crystal	space group	theory	result
KNaCu2Te2	P-3m1	r2SCAN+rVV10	magnetic moment 0.00 μB per formula unit
2H delafossite CuYO2	-	r2SCAN+rVV10	magnetic moment 0.00 μB/formula unit